DFT results

Compound  Space group  Case  Theory  Remark  Result
triclinic NiCoPdPt$_{3}$Si$_{3}$Ge$_{3}$  P1  2 + 2 superlattice  MACE-MPA-0 (machine-learned potential)  -  G$_{H}$ 44.40 GPa; Young's modulus (Voigt–Reuss–Hill average) 121.0 GPa; ν$_{H}$ 0.362; isotropic aggregate V$_{P}$ 4.385 km s⁻¹; transverse elastic wave velocity in the polycrystal 2.039 km s⁻¹; θ$_{D}$ from elastic constants 281.0 K
tetragonal In$_{2}$CdSrGe  I4mm  -  SevenNet-l3i5 (machine-learned potential)  doubtful: it relaxed to a cell whose proportions differ from the given one's by over 8%  G$_{H}$ 5.83 GPa; Young's modulus (Voigt–Reuss–Hill average) 16.54 GPa; c$_{11}$ 41.61 GPa; c$_{12}$ 32.53 GPa; c$_{13}$ 27.62 GPa; c$_{33}$ 43.49 GPa
tetragonal Al$_{8}$Co  I4/mmm  -  EAM (force field)  doubtful: the cell is unstable against strain in DFT  G$_{H}$ 36.55 GPa; Young's modulus (Voigt–Reuss–Hill average) 96.30 GPa; c$_{11}$ 138.1 GPa; c$_{12}$ 54.56 GPa; c$_{13}$ 69.20 GPa; c$_{33}$ 129.0 GPa
trigonal Sr$_{2}$SeI$_{2}$  P-3m1  -  PET-OMat-S+D3(BJ) (machine-learned potential)  -  G$_{H}$ 10.26 GPa; Young's modulus (Voigt–Reuss–Hill average) 26.20 GPa; c$_{11}$ 40.72 GPa; c$_{12}$ 12.57 GPa; c$_{13}$ 12.03 GPa; c$_{33}$ 25.85 GPa